ordered GaSe₀.₇₅S₀.₂₅ (space group P6₃mc), (0001)-plane biaxial strain: -1.2% | SevenNet-0+D3(BJ) (machine-learned potential) | frequency of the lowest Γ-point optical mode (negative values denote imaginary frequencies): 10.59 cm^-1
MgSb2O4 (space group P42/mbc) | r2SCAN | frequency of the strongest IR mode: 564 cm^-1 | IR intensity of the most intense mode: 1427 km/mol | infrared intensity sum: 4952 km/mol | wavenumber of the highest-lying longitudinal polar phonon: 730 cm^-1
Rb₂LiLa(BO₃)₂ (space group P2₁/c) | r2SCAN | electron occupation of the 4p subshell per rubidium atom: 5.9 | occupied Rb 4p band center relative to the valence band maximum: -9.46 eV | electron occupation of the 5d subshell per lanthanum atom: 1.1 | occupied La 5d band center relative to the valence band maximum: -2.47 eV | electron occupation of the 4f subshell per lanthanum atom: 0.2 | occupied La 4f band center relative to the valence band maximum: -1.57 eV
manganese thiochromite (space group C2/m) | r2SCAN | spacing between the uppermost valence band and the next one of like spin: 0.27 eV
BaTeS₃ (space group Pnma), free holes | r2SCAN + spin-orbit coupling | S at carrier concentration 1e+18 cm⁻³ and T = 900 K: 754 μV/K | S at carrier concentration 1e+19 cm⁻³ and T = 900 K: 556 μV/K | S at carrier concentration 1e+20 cm⁻³ and T = 900 K: 359 μV/K | S at carrier concentration 1e+21 cm⁻³ and T = 900 K: 169 μV/K
CoNi6N (space group R-3) | r2SCAN | B_0: 208 GPa
Ba₃GeO (space group Imma) | r2SCAN | ΔE_f: -1.51 eV/atom
Rb2VSe5 (space group C2) | r2SCAN+rVV10 | V quadrupolar coupling constant C_Q (absolute value): 6.28 MHz | max. NQR freq. (V): 1.34 MHz
ZnMn₂UO₆ (space group R3) | r2SCAN+U+rVV10 | highest magnetic moment on any atom: 4.11 Bohr magnetons | magnetic polarization J: 0.00 T | min(E_non-FM) − E_FM: -27 meV per magnetic atom
Ca2IrAgN (space group P4/mmm), 193Ir Mössbauer spectrum | r2SCAN | Ir Mössbauer isomer shift with respect to iridium metal: 1.40 mm/s
Sn₂Ge₅C (space group Cmm2) | OFR2 | calculated bandgap: 0.00 eV
PdAgZn2 (space group Fm-3m) | r2SCAN | plasma frequency ω_p: 9.01 eV | square root of the mean-square Fermi velocity: 12.5 ×10⁵ m/s | figure of merit ρ_0λ: 7.63 ×10⁻¹⁶ Ω m²
rocksalt indium(III) nitride (space group Fm3̄m) | optB88-vdW | N(E) within ~0.4 eV of E_F: 0.227 states/eV per atom
ordered Zr₀.₇₅Ti₀.₂₅Se₀.₅Te₁.₅ (space group P2/m), (001)-plane biaxial strain: +1% | r2SCAN+D3(BJ) | frequency of the lowest Γ-point optical mode (negative values denote imaginary frequencies): 38.82 cm^-1
V₁₂CoSi₃ (space group Pmmm) | r2SCAN | ρλ figure of merit along the worst transport axis: 20.7 ×10⁻¹⁶ Ω m²
ZnPbF₆ (space group R3̄) | HSE06 | calculated bandgap: 4.01 eV